DFT results

cubic Fe2GeO4 (Fd-3m) / r2SCAN+U, quasi-harmonic to first order, at constant pressure, with the electrons' part, if any / constant-pressure heat capacity Cp at 300 K calculated with r2SCAN+U: 135.8 J/(mol K)
trigonal BaSi2 (P-3m1), at 2 GPa / DFT-r2SCAN / entropy (298.15 K): 92.43 J/(mol K)